First-principles data

spinel In₂CdSe₄ [Fd-3m] was studied in r2SCAN+rVV10, where its energy above hull equals 0.0 meV/atom, its cohesive energy equals 3.20 eV/atom and its density equals 5.92 g/cm³. In experiments on In2CdSe4 (P-42m), the density is 5.54 g/cm³ (direct experimental density, not x-ray).
The (010) surface of CoAsS [Pmn21] (ending in S over Co) was studied in r2SCAN, where its outer atoms move out from slab middle (S) equals -0.02 Å.
double perovskite GaNaK₂F₆ was studied in r2SCAN, where its energy above hull equals 0.0 meV/atom, its cohesive energy equals 4.18 eV/atom and its density equals 3.42 g/cm³.
A sheet of TeSe2 [C2/m] (1 layer) was studied in r2SCAN+D3(BJ), where its surface ionization energy equals 5.5 eV.
Within GFN1-xTB (tight binding), SnSi₂Ge₃ [P3m1] is found to have a lowest optical phonon at the zone centre (negative if imaginary) of 40.41 cm⁻¹.
The (01-111) surface of ZnS [P3m1] (ending in ZnS over ZnS) was studied in r2SCAN, where its mean surface energy equals 0.65 J/m² and its mean tensile surface stress averaged over directions equals 0.2 N/m.
Within r2SCAN, Cu2ZnSnSeS3 [P1] is found to have a formation energy of -0.5 eV per atom.
YNa₂IO₆ [P2₁/c] was studied in r2SCAN, where its density equals 4.75 g/cm³, its energy above competing phases equals -39 meV/atom and its cohesive energy equals 4.31 eV/atom.
HgSc4As4Se [R3m] (+1.5% uniaxial strain along [11-20]) was studied in SevenNet-l3i5 (machine-learned potential), where its energy relative to the unstrained cell equals 0.178 meV/atom and its uniaxial stress, positive in tension equals 0.110 GPa.
TaSn₂Se₄Te₂ [C2/m] (+1% biaxial strain in the (001) plane) was studied in r2SCAN+D3(BJ) (remark: without LO-TO splitting), where its highest zone-center phonon equals 216 cm⁻¹.
MoCrSiO₆ [P4₂nm] was studied in r2SCAN+U (remark: without LO-TO splitting), where its highest zone-center phonon equals 856 cm⁻¹.
Within PET-OMat-S+D3(BJ) (machine-learned potential), In2Al2P3Sb [Pmm2] is found to have a bulk modulus of 66 GPa.